Calculated properties

(111)-oriented ordered Ba0.75Sr0.25S surface [No. 123], BaS-terminated, with SrS beneath, from the bulk band edges | hybrid DFT (HSE06) | surface ionization energy: 5.0 eV
(001)-oriented ordered BeTe0.75Se0.25 surface [No. 115], terminated by half a layer of Be, with Te, Be, Te, Be and Se beneath, from the bulk band edges | DFT (r2SCAN) | surface ionization energy: 5.2 eV
(101)-oriented Rb2HgO2 surface [No. 139], Rb-terminated, with O beneath, from the bulk band edges | hybrid DFT (HSE06) | surface ionization energy: 4.0 eV
Cu2InAlTe4 [I-4], (101) surface, ending in Cu over Te, from the bulk band edges | hybrid DFT (HSE06) | surface ionization energy: 5.3 eV
(001)-oriented Ni2PtF8 surface [No. 12], film 8.3 angstroms in thickness | r2SCAN+rVV10 (remark: not the ground state) | surface ionization energy: 7.5 eV
(110)-oriented Sr2YTaO6 surface [No. 87], O-terminated, with YTaO2 beneath, from the bulk band edges | DFT (r2SCAN) | surface ionization energy: 5.9 eV
ZnIn2SnSb4 [I-42m], (110) surface, ending in Sb over 2 In, from the bulk band edges | r2SCAN+rVV10 | surface ionization energy: 4.6 eV
(01-12)-oriented CaMg3Zn2P4 surface [No. 164] | DFT (r2SCAN) | surface ionization energy: 4.2 eV